According to DFT (r2SCAN), KY3ThCoNi2C9 [Pc, No. 7] (remark: the crystal is unstable) has a −ΔE for reaction with Mg(s) of 0.10 eV per Mg atom.